r2SCAN meta-GGA predicts that ordered ZrSb₀.₅As₀.₅ in R3m has an opaque-surface solar absorptance α_sol of 47 %, a visible light transmittance of a 10 nm film of 24 %, a width of the energy range where the principal components of Re ε differ in sign of 0.00 eV and a mean imaginary dielectric constant ε₂ due to interband transitions at wavelengths of 800 to 2500 nm of 38.